Simulation summary

## Rb3Ce3NpS8 (R-3m)
r²SCAN+rVV10 results
magnetisation: 0.15 T

## FeCoAlGe (P4mm)
r2SCAN results
magnetisation: 0.095 T
spin polarisation at Fermi level: 26 %

## NiPt2Cu5 (Pbam)
r2SCAN results
magnetisation: 0.094 T
spin polarisation at Fermi level: -19 %

## Ti2Pd2In (P4/mbm)
r2SCAN results
magnetisation: 0.020 T
spin polarisation at Fermi level: 19 %

## MnFe3 (I4/mmm)
r2SCAN results
magnetisation: 2.71 T
spin polarisation at Fermi level: -62 %

## V2Ni8B (Immm)
r2SCAN results
magnetisation: 0.037 T
spin polarisation at Fermi level: 17 %

## Nb2VFe5B2 (P4/mbm)
r2SCAN results
magnetisation: 0.035 T
spin polarisation at Fermi level: 2 %

## Cu6ScO8I (Fm-3m)
r2SCAN results
magnetisation: 0.25 T
spin polarisation at Fermi level: 100 %